With PBEsol, with the gap widened to HSE06's, we obtain for chalcopyrite cadmium silicon arsenide (I-42d, #122) an ion-clamped dielectric constant (E_g increased to the HSE06 value) of 10.8 and a total (electronic + ionic) dielectric constant with the gap shifted to that of HSE06 of 13.3.